DFT results

| crystal | symmetry | method | upper edge divided by lower edge of the lowest-frequency gap in the phonon spectrum computed with a machine-learning force field (1 without a gap) | zero-point energy from a machine-learned potential [meV atom⁻¹] | S<sub>vib</sub> (298 K, MLIP) [J/(mol K)] |
|---|---|---|---|---|---|
| MgCoB4 | Cmmm | a learned potential, harmonic, on a structure that the potential relaxed and DFT didn't | 1 | 94.3 | 71.4 |